Calculated properties

[SevenNet-l3i5+D3(BJ) (machine-learned potential)] CdV2O6 (Amm2) (remark: without LO-TO splitting): highest Γ-point phonon frequency = 1008 1/cm